Calculated properties

## calcium cyanamide (R-3m), neutral vacancy on the C sublattice (VC), C-rich
r2SCAN results
formation energy before geometry optimization: 9.08 eV
change in net magnetisation: 2 μ_B

## K2SnSe3 (Cmce)
r2SCAN+rVV10 results
E_form: -1.05 eV/atom

## Ba3LaInS6 (R-3c)
r2SCAN+rVV10 results
rigidity modulus: 30.0 GPa
elastic modulus (E): 75.8 GPa
transverse contraction ratio: 0.26
density: 4.73 g/cm^3
bulk modulus of elasticity: 52.7 GPa
universal anisotropy factor A_U: 0.16

## Mn3TiSe6 (R3)
r2SCAN results
remark: metallic, and in good metals electrons carry most of the heat
bulk modulus divided by modulus of rigidity: 2.77
longitudinal wave velocity: 4.38 km/s
shear wave velocity: 2.17 km/s
Debye sound velocity v_D: 2.43 km/s
θ_D: 261 K
κ_min: 0.63 W m⁻¹ K⁻¹

## KSrMoCl6 (P-31c)
r2SCAN+U+rVV10 shifted to the HSE06 gap results
zero-frequency electronic refractive index: 1.73
electronic part of the relative permittivity (ε_el): 3.01
refractive index n (λ = 589 nm): 1.77
birefringence in the long-wavelength limit: 0.021
optical anisotropy Δn (589 nm): 0.022
V-number: 30

## SrMgAgGe2 (I-4m2)
r2SCAN results
per-atom electron population of the occupied Ag(4d) states: 9.8
Ag 4d-band center vs. E_F (occupied states): -5.17 eV
per-atom electron population of the occupied Ge(4s) states: 1.6
Ge 4s-band center vs. E_F (occupied states): -8.66 eV
per-atom electron population of the occupied Ge(4p) states: 3.7
Ge 4p-band center vs. E_F (occupied states): -2.53 eV

## Li4(OH)3I (P21/m)
r2SCAN results
energy spacing of the two uppermost valence bands: 0.00 eV

## Ta3Co (P4/mmm)
EAM (force field) results
elastic modulus C44: 78.70 GPa
Poisson's ratio from the Hill-averaged bulk and shear moduli: 0.355
longitudinal acoustic velocity (polycrystalline average): 3.863 km/s
aggregate shear-wave velocity V_S: 1.831 km/s
elastic Debye temperature θ_D: 242.4 K

## a-TaO (atomic ratio Ta:O = 28.6:71.4), Cl interstitial defect (Cl_i), mean over sites
r2SCAN results
remark: the same calculation in HSE06 failed its lab check; a learned potential made the glass
charge-state transition level (+1/0) referenced to the VBM: 1.68 eV
charge-state transition level (0/-1) referenced to the VBM: 0.82 eV
charge-state transition level (+1/-1) referenced to the VBM: 1.25 eV

## NaLaBr4 (P2/c)
r2SCAN+rVV10 results
E_hull: 77 meV/atom
energy of cohesion: 3.94 eV/atom
density: 3.97 g/cm^3

## Na3MgRu2O6 (P-1)
r2SCAN results
conduction-band effective mass: 7.20 m_e

## Ir(111) on La2SiO5(100) (X1 oxyorthosilicate structure)
r2SCAN+rVV10 with HSE06 band edges results
electron injection barrier: 3.54 eV

## Ag2CdGeTe3Se (Cm)
r2SCAN+SOC results
remark: The undoped crystal's own electrons and holes change the coefficient by 10 μV/K or more up to 10¹⁸ per cm³ at 300 K, up to 10¹⁹ at 600 K and up to 10²⁰ at 900 K, and the second set's often at heavier doping and lower temperature too. Those values, of which some even have their sign reversed, hang on the gap, and on giving electrons and holes the same relaxation time. r2SCAN usually makes a gap too narrow. HSE06 gives these bands a gap of 0.50 eV
σ/τ (undoped, 300 K): 0.045 ×10¹⁸ per Ω m s
σ/τ (undoped, 600 K): 0.50 ×10¹⁸ per Ω m s
σ/τ (undoped, 900 K): 1.6 ×10¹⁸ per Ω m s

## α-quartz germanium oxide (P3121), Mg-for-Ge substitution (MgGe)
r2SCAN results
charge-state transition level (-1/-2) referenced to the VBM: 2.12 eV

## LaNiSi2 (Cmcm)
r2SCAN results
B_0: 115 GPa

## Ca2Co5C4 (Fmmm)
r2SCAN results
E_form: 0.05 eV/atom

## HfZr2Co2 (P4/mbm)
r2SCAN results
average spin moment per Co atom including induced moments: 0.83 μ_B

## PZT 50/50 (Fm-3m)
PBEsol results
computed smallest direct gap: 2.425 eV

## Rb2Hg2SnTe4 (C2/m), Sn on Hg's site
r2SCAN+rVV10 with HSE06 band edges results
remark: further charges may be stable
emission FWHM at 300 K for electron capture in charge state +2: 0.25 eV

## Cs2PdF6 (P-3m1), at 5 GPa
LDA results
computed E_g: 2.05 eV

## NiTeO2 (P1)
r2SCAN+U results
average Bader charge of Ni: 1.17 e
average Bader charge of Te: 1.28 e
average Bader charge of O: -1.22 e

## Ta4GaSi (P4/mcc)
r2SCAN results
rigidity modulus: 127 GPa
elastic modulus (E): 318 GPa

## ScTa5C4 (C2/m)
r2SCAN results
average imaginary part of the interband relative permittivity (800–2500 nm): 29

## Th2NAsO (P3m1), +0.5% biaxial strain in the (0001) plane
SCAN+rVV10 results
volume: 19.8 A^3/atom